DFT results

| crystal | space group | case | theory | result |
|---|---|---|---|---|
| Cs$_2$ZrTe$_3$ | P2$_1$/c | - | r2SCAN | net magnetic moment 0.0 μB per atom |
| LaCuO$_3$ | Pm$\bar{3}$m | - | r2SCAN | bulk over shear modulus 1.77; longitudinal sound speed 6.81 km/s; transverse sound speed 3.86 km/s; mean sound speed 4.30 km/s; Debye temperature 570 K; minimum lattice thermal conductivity 1.6 W/(m K) |
| In$_4$AsP$_3$ | I$\bar{4}$2m | temperature: 300 | r²SCAN+rVV10 | lattice thermal conductivity in its best direction at 300 K by the Boltzmann equation in r2SCAN 39.95 W/(m K); mean lattice thermal conductivity with one isotope of each element at 300 K by the Boltzmann equation in r2SCAN 39.15 W/(m K); share of the heat-carrying phonons' scattering that is by four-phonon collisions at 300 K by the Boltzmann equation in r2SCAN 28.0 %; free path beyond which half of the heat is carried at 300 K by the Boltzmann equation in r2SCAN 837.3 nm; lattice thermal conductivity along a at 300 K by the Boltzmann equation in r2SCAN 39.95 W/(m K); lattice thermal conductivity along b at 300 K by the Boltzmann equation in r2SCAN 39.95 W/(m K) |
| Rb2PdI2Br2 | Pmm2 | - | r²SCAN+rVV10 | quadrupole coupling size (Br) 240 MHz; highest NQR line (Br) 121 MHz |